First-principles data

PET-OMat-S (machine-learned potential) predicts that Pb$_{2}$Fe$_{2}$OS$_{2}$F$_{2}$ [I4/mmm, No. 139] has a cell volume V of 311.2 Å³, a number of formula units Z of 2 and a volume per atom of 17.29 Å³.
r²SCAN predicts that Nb$_{2}$MoSe [P4/nmm, No. 129] has a cell volume V of 149.1 Å³, a number of formula units Z of 2 and a volume per atom of 18.64 Å³.
PBEsol gives Pd [Im$\bar{3}$m, No. 229] a unit cell volume (2 atoms) of 29.37 Å³.
PET-OMATPES (a learned potential that was trained on r²SCAN), at its own relaxed structure and not DFT's predicts that rock salt CaS has a unit cell volume of 185.8 Å³ and a number of atoms in the cell of 8.